[MS2] Li₂MnSiSe₄ (space group I-42m), +0.75% biaxial strain parallel to (001): maximum local spin moment = 4.302 Bohr magnetons
[r²SCAN] Ca₂C₂H (space group C2/c): reflectance dip wavelength = 410 nm, reflectivity at the bottom of the spectral dip = 8 %
[r²SCAN] SrMgAu2Zn (space group I-4m2): N_4d(E_F) of Sr in states/(eV·Sr atom) = 0.72, N_5d(E_F) of Au in states/(eV·Au atom) = 0.050, N_3d(E_F) of Zn in states/(eV·Zn atom) = 0.004
[r²SCAN] HfZrO4 (space group Pc), Al on Hf's site next to La on Hf's site, an ordered alloy: pairing energy ((Al_Hf–La_Hf)²⁻ formed from Al_Hf⁻ + La_Hf⁻, energy released on pairing) = 0.21 eV